DFT results

[r2SCAN meta-GGA] TiMoN2 (P63/mmc): total spin moment per formula unit = 0.00 μB
[r2SCAN meta-GGA] TiCs₂F₆ (P3̄m1): total spin moment per formula unit = 0.00 μB
[DFT (PBE)] Ta₂FeCuO₇ (C2) (remark: another spin order may be lower): total spin moment per formula unit = 4.66 μB
[DFT-LDA] VHf₂S₆ (R3̄) (remark: another spin order may be lower): total spin moment per formula unit = 1.00 μB
[r2SCAN meta-GGA] TiCuSrSe₃ (Cmcm): total spin moment per formula unit = 1.00 μB
[r2SCAN meta-GGA] Ga₄FeLa (Pmma): total spin moment per formula unit = 0.00 μB
[r2SCAN meta-GGA] CrNa₂OF₄ (Cmcm) (remark: another spin order may be lower): total spin moment per formula unit = 2.0 μB
[r2SCAN+rVV10] ZnAl2Te4 (Pmn21): total spin moment per formula unit = 0.00 μB
[r2SCAN meta-GGA] Y₃NaSe₄ (I4/mmm): total spin moment per formula unit = 0.00 μB
[DFT (PBE)] Lu₃O₆B (Cmc2₁): total spin moment per formula unit = 0.00 μB
[r2SCAN+rVV10] RuBrCl₅ (C2/c): total spin moment per formula unit = 0.00 μB
[r2SCAN meta-GGA] W₂Fe₂O₉ (Cmmm): total spin moment per formula unit = 0.00 μB